HISS run on BaIrO₃ (barium iridium oxide) (P6₃mc, #186), (101̄0)-oriented surface, 9.9 Å film (remark: doubtful) finished: computed minimum direct band gap = 0.846 eV [expt.: bulk BaIrO3 (9R, C2/m): optical gap = 0.15 eV (single crystal, approximate, gap opening below the 180 K magnetic transition)]
r2SCAN's bands fitted to HSE06's (with spin-orbit coupling) run on LiBiPd2O4 (P4/nmm) finished: Eg used (HSE06+SOC) = 1.75 eV